formula; space group; theory; remark; result
YSc2In3TeS5; Cm; PBEsol; doubtful; hole effective mass (harmonic mean over directions) 0.609 m_e
amorphous indium gallium oxide (In0.6Ga0.4O1.5); -; r2SCAN; a learned potential made the glass; static dielectric constant 16.430